AlBeO$_4$V (Pnma) | r²SCAN+U | formation energy from the elements -3.00 eV atom⁻¹
Ge0.625Pb0.375Se (Pnma), random alloy | r²SCAN+rVV10 | formation energy from the elements -0.36 eV atom⁻¹
DyI$_3$O$_9$ (P2$_1$/c) | r²SCAN | formation energy from the elements -1.07 eV atom⁻¹ [experiment: DyI3O9 (phase not stated): formation enthalpy -329 kcal/mol (298 K)]
Sr2Si5N8 (Pmn21) | AM05 | formation energy from the elements -1.23 eV atom⁻¹